First-principles data

With r2SCAN+U, we obtain for AlTaW2O8 (aluminum tantalum tungsten oxide) in P2/c an average volume of aluminum atoms by Bader partitioning of 3.3 Å3, an average volume of tantalum atoms by Bader partitioning of 8.9 Å3, an average volume of tungsten atoms by Bader partitioning of 11.0 Å3 and an average volume of oxygen atoms by Bader partitioning of 12.0 Å3.
With r2SCAN+rVV10, we obtain for P63/mmc Os(0001) on C2/c Y2SiO5(11-1) (remark: this method failed a lab check: work of separation) a work per unit area to separate the interface into two free surfaces of 1.33 J m⁻².
With HSE06 + SOC, we obtain for CdTe/ZnCdTe (Zn content 43.75%) on CdTe(001) a conduction band lineup (second layer measured from the first layer) of 0.145 eV, a valence band lineup (first layer measured from the second layer) of -0.0896 eV, a computed band gap Eg of the first layer of 1.27 eV and a computed band gap Eg of the second layer of 1.32 eV.
With MACE-MPA-0+D3(BJ) (machine-learned potential), we obtain for Cd2PbO4 (cadmium lead oxide) in C2/m a minimum optical phonon frequency ω_min at the Γ point (imaginary modes negative) of 52.25 cm-1.
With r²SCAN, we obtain for the Fe-Pt-Zn compound Fe4Pt5Zn in P4/mmm an elastic shear modulus of 85.7 GPa, an elastic modulus (E) of 227 GPa, a Poisson's ratio (μ) of 0.32, a crystal density of 15 g/cm³, a hydrostatic bulk modulus of 214 GPa and a universal anisotropy of 0.62.
With r²SCAN, we obtain for a self-trapped hole (STH) in Ca3Ge2As4 in P21/c (remark: no self-trapped carrier was found) a self-trapping energy of 0.00 eV.
With r²SCAN, we obtain for the Ca-Pd-Zn compound Ca6PdZn5 in Cmmm an ε2^inter(0.5 eV) of 42, an ε2^inter(0.75 eV) of 15, an ε2^inter(1 eV) of 7.9, an ε2^inter(1.25 eV) of 5.5, an ε2^inter(1.5 eV) of 4.3 and an ε2^inter(2 eV) of 4.7.
Calculations on Tl2Ag2ThS4 (thallium silver thorium sulfide) in C2/m with r2SCAN+rVV10 yield an E_hull of 3 meV atom⁻¹, an energy of cohesion of 4.27 eV atom⁻¹, a crystal density of 7.35 g/cm³ and a formation energy with SOC of -0.930 eV atom⁻¹.